Calculations on Rb2LaPaTe4 (space group P2/m) with r2SCAN+rVV10 yield a mean Bader charge on rubidium atoms of 0.77 e, a mean Bader charge on lanthanum atoms of 1.71 e, a mean Bader charge on protactinium atoms of 1.80 e and a mean Bader charge on tellurium atoms of -1.27 e.
With r2SCAN, we obtain for Pt2ZnGa (space group P4/mmm) a mean Bader charge on platinum atoms of -0.75 e, a mean Bader charge on zinc atoms of 0.69 e and a mean Bader charge on gallium atoms of 0.80 e.
With r2SCAN+rVV10, we obtain for Y4P2Se (space group R-3m) a mean Bader charge on yttrium atoms of 1.41 e, a mean Bader charge on phosphorus atoms of -2.08 e and a mean Bader charge on selenium atoms of -1.49 e.
With r2SCAN, we obtain for eta-Ta2N3 a mean Bader charge on tantalum atoms of 2.42 e and a mean Bader charge on nitrogen atoms of -1.61 e.
Calculations on Ba2AlTeO6 (space group R-3m) with r2SCAN yield a mean Bader charge on barium atoms of 1.62 e, a mean Bader charge on aluminum atoms of 2.56 e, a mean Bader charge on tellurium atoms of 2.88 e and a mean Bader charge on oxygen atoms of -1.45 e.
With r2SCAN, we obtain for Sr4Pt3Au (space group Pmm2) a mean Bader charge on strontium atoms of 1.36 e, a mean Bader charge on platinum atoms of -1.44 e and a mean Bader charge on gold atoms of -1.14 e.
With r2SCAN, we obtain for CrPd6Pt2 (space group P-1) a mean Bader charge on chromium atoms of 1.12 e, a mean Bader charge on palladium atoms of -0.07 e and a mean Bader charge on platinum atoms of -0.35 e.
With r2SCAN+rVV10, we obtain for Nb5Te8 (space group C2/m) a mean Bader charge on niobium atoms of 1.12 e and a mean Bader charge on tellurium atoms of -0.70 e.
With r2SCAN, we obtain for La2RhIr3As4 (space group P-4m2) a mean Bader charge on lanthanum atoms of 1.61 e, a mean Bader charge on rhodium atoms of -0.34 e, a mean Bader charge on iridium atoms of -0.78 e and a mean Bader charge on arsenic atoms of -0.14 e.
Calculations on Ca5In (space group P4/mmm) with r2SCAN yield a mean Bader charge on calcium atoms of 0.42 e and a mean Bader charge on indium atoms of -2.08 e.
Calculations on Ti3Pt5 (space group Ibam) with r2SCAN yield a mean Bader charge on titanium atoms of 1.63 e and a mean Bader charge on platinum atoms of -0.98 e.
With r2SCAN, we obtain for V12FeGa3 (space group Pmmm) a mean Bader charge on vanadium atoms of 0.41 e, a mean Bader charge on iron atoms of -1.37 e and a mean Bader charge on gallium atoms of -1.18 e.
With r2SCAN, we obtain for CaIrZnGe2 (space group I-4m2) a mean Bader charge on calcium atoms of 1.41 e, a mean Bader charge on iridium atoms of -1.07 e, a mean Bader charge on zinc atoms of 0.33 e and a mean Bader charge on germanium atoms of -0.33 e.
Calculations on K9O2Br3F (space group P-3m1) with r2SCAN+rVV10 yield a mean Bader charge on potassium atoms of 0.77 e, a mean Bader charge on oxygen atoms of -1.53 e, a mean Bader charge on bromine atoms of -0.99 e and a mean Bader charge on fluorine atoms of -0.91 e.
With r2SCAN+rVV10, we obtain for NaHIBr (space group Cm) a mean Bader charge on sodium atoms of 0.87 e, a mean Bader charge on hydrogen atoms of 0.21 e, a mean Bader charge on iodine atoms of -0.51 e and a mean Bader charge on bromine atoms of -0.57 e.
Calculations on HfIr4Zn2Sn (space group P4/mmm) with r2SCAN yield a mean Bader charge on hafnium atoms of 1.87 e, a mean Bader charge on iridium atoms of -1.00 e, a mean Bader charge on zinc atoms of 0.56 e and a mean Bader charge on tin atoms of 0.99 e.
Calculations on Fe4Ni15Ir (space group P4/mmm) with r2SCAN yield a mean Bader charge on iron atoms of 0.52 e, a mean Bader charge on nickel atoms of -0.10 e and a mean Bader charge on iridium atoms of -0.54 e.
With r2SCAN+rVV10, we obtain for Pb3Se2Br2 (space group C2/m) a mean Bader charge on lead atoms of 1.03 e, a mean Bader charge on selenium atoms of -0.92 e and a mean Bader charge on bromine atoms of -0.63 e.
Calculations on CoAg2Zn5 (space group I4/mmm) with r2SCAN yield a mean Bader charge on cobalt atoms of -0.13 e, a mean Bader charge on silver atoms of -0.23 e and a mean Bader charge on zinc atoms of 0.12 e.
With r2SCAN, we obtain for Li7Ge2 (space group Cmmm) a mean Bader charge on lithium atoms of 0.84 e and a mean Bader charge on germanium atoms of -2.93 e.
Calculations on Ba3Pd4Ga4 (space group I-43m) with r2SCAN yield a mean Bader charge on barium atoms of 1.20 e, a mean Bader charge on palladium atoms of -0.83 e and a mean Bader charge on gallium atoms of -0.07 e.
Calculations on Sc3Ru2Sn (space group P4/mmm) with r2SCAN yield a mean Bader charge on scandium atoms of 1.47 e, a mean Bader charge on ruthenium atoms of -1.67 e and a mean Bader charge on tin atoms of -1.07 e.
Calculations on Ni8Ge2As (space group C2/m) with r2SCAN yield a mean Bader charge on nickel atoms of -0.01 e, a mean Bader charge on germanium atoms of 0.13 e and a mean Bader charge on arsenic atoms of -0.20 e.
With r2SCAN, we obtain for CaMg14ZnO16 (space group P4/mmm) a mean Bader charge on calcium atoms of 1.47 e, a mean Bader charge on magnesium atoms of 1.74 e, a mean Bader charge on zinc atoms of 1.29 e and a mean Bader charge on oxygen atoms of -1.70 e.
Calculations on Cs2H2Po (space group C2/c) with r2SCAN+rVV10 yield a mean Bader charge on cesium atoms of 0.73 e, a mean Bader charge on hydrogen atoms of -0.02 e and a mean Bader charge on polonium atoms of -1.41 e.
With r2SCAN+rVV10, we obtain for LiAl2Br8 (space group C2/m) a mean Bader charge on lithium atoms of 0.91 e, a mean Bader charge on aluminum atoms of 2.36 e and a mean Bader charge on bromine atoms of -0.70 e.
With r2SCAN, we obtain for Sc2HfPd5 (space group Pbam) a mean Bader charge on scandium atoms of 1.65 e, a mean Bader charge on hafnium atoms of 1.73 e and a mean Bader charge on palladium atoms of -1.01 e.
Calculations on Co2Pt3Cu (space group P4/mmm) with r2SCAN yield a mean Bader charge on cobalt atoms of 0.61 e, a mean Bader charge on platinum atoms of -0.52 e and a mean Bader charge on copper atoms of 0.36 e.
Calculations on Ti6ZnSb (space group Pm-3) with r2SCAN yield a mean Bader charge on titanium atoms of 0.57 e, a mean Bader charge on zinc atoms of -1.59 e and a mean Bader charge on antimony atoms of -1.83 e.
With r2SCAN, we obtain for YAl2 (space group P63/mmc) a mean Bader charge on yttrium atoms of 1.39 e and a mean Bader charge on aluminum atoms of -0.69 e.
With r2SCAN, we obtain for SmCuO2 (space group R-3m) a mean Bader charge on samarium atoms of 2.19 e, a mean Bader charge on copper atoms of 0.53 e and a mean Bader charge on oxygen atoms of -1.36 e.
Calculations on K2UTe3 (space group C2/m) with r2SCAN+rVV10 yield a mean Bader charge on potassium atoms of 0.79 e, a mean Bader charge on uranium atoms of 1.79 e and a mean Bader charge on tellurium atoms of -1.12 e.